{"compound": "CoSr2B2O6", "space_group": "C2/m, monoclinic", "method": "PET-OMat-S (machine-learned potential)", "cell volume [Å³]": 260.2, "number of atoms in the cell": 22}
{"compound": "CsBF4", "space_group": "I41/amd, tetragonal", "method": "r2SCAN", "cell volume (Z = 4) [Å³]": 408.7}
{"compound": "LuNaCs2Cl6", "space_group": "P-3m1, trigonal", "method": "r²SCAN+rVV10", "cell volume [Å³]": 300.6, "number of atoms in the cell": 10}
{"compound": "Ti2WZr2C5", "space_group": "R-3m, rhombohedral", "method": "PBEsol", "cell volume (hexagonal axes, Z = 6) [Å³]": 662.3}
{"compound": "Ti3V2Hf3", "space_group": "Immm", "method": "r2SCAN", "cell volume (16 atoms) [Å³]": 287.6}
{"compound": "Al5Pt4Ir8Sc9CsTe2", "space_group": "Pmmm, orthorhombic", "method": "r2SCAN", "cell volume (29 atoms) [Å³]": 547.2, "volume per atom [Å³]": 18.87}
{"compound": "AuNi3", "space_group": "Pm-3m, cubic", "method": "LDA", "cell volume [Å³]": 47.17, "number of formula units Z": 1}
{"compound": "tetragonal CdRbCl3", "method": "r2SCAN", "cell volume [Å³]": 279.0, "number of formula units Z": 2}
{"compound": "TlRbO2", "space_group": "R-3m, rhombohedral", "method": "HSE06", "cell volume (hexagonal axes, Z = 3) [Å³]": 199.9}
{"compound": "rock salt CsF", "space_group": "Fm-3m, cubic", "method": "PBEsol", "cell volume [Å³]": 211.2, "number of formula units Z": 4}
{"compound": "Heusler Zn2AuAg", "method": "r2SCAN", "cell volume (16 atoms) [Å³]": 248.0}
{"compound": "Sn6V6Y", "space_group": "P6/mmm, hexagonal", "method": "PBEsol", "cell volume [Å³]": 236.9, "number of atoms in the cell": 13}
{"compound": "Al2NAs", "space_group": "Pmn21, orthorhombic", "method": "LDA", "cell volume [Å³]": 119.8, "number of formula units Z": 2, "volume per atom [Å³]": 14.97}
{"compound": "Ti2RuNiAl2", "space_group": "P-6m2", "method": "OFR2", "cell volume [Å³]": 84.72, "number of atoms in the cell": 6}
{"compound": "Hg2Cd2S2TeSe", "space_group": "P4/mmm", "method": "PET-MAD-S 1.6 (machine-learned potential)", "cell volume [Å³]": 188.0, "number of formula units Z": 1}
{"compound": "ordered Ba0.8Ca0.2H2", "space_group": "R-3m, rhombohedral", "method": "r2SCAN", "cell volume (hexagonal axes, 45 atoms) [Å³]": 878.9}
{"compound": "InAg", "space_group": "Pm-3m, cubic", "method": "r²SCAN+D3(BJ)", "cell volume [Å³]": 40.42, "number of atoms in the cell": 2}
{"compound": "WZrTe8", "space_group": "P422, tetragonal", "method": "MACE-MPA-0 (machine-learned potential)", "cell volume (Z = 1) [Å³]": 302.1}
{"compound": "TiMg2O4", "space_group": "P4322, tetragonal", "method": "MACE-MPA-0 (machine-learned potential)", "cell volume (Z = 4) [Å³]": 310.0}
{"compound": "K2Al5Sb3O16", "space_group": "P1", "method": "r2SCAN", "cell volume (26 atoms) [Å³]": 291.5}
{"compound": "YRu3B2", "space_group": "P6/mmm", "method": "r²SCAN+rVV10", "cell volume (6 atoms) [Å³]": 77.88}
{"compound": "Sn4CdS2Te3", "space_group": "I4/mmm, tetragonal", "method": "r2SCAN", "cell volume [Å³]": 577.7, "number of atoms in the cell": 20}
{"compound": "Sn2Ni2ZrHf", "space_group": "R3m, rhombohedral", "method": "PBE", "cell volume (hexagonal axes) [Å³]": 346.6, "number of formula units Z": 3}
{"compound": "ZrCoBi", "space_group": "F-43m", "method": "r2SCAN", "cell volume [Å³]": 236.5, "number of formula units Z": 4}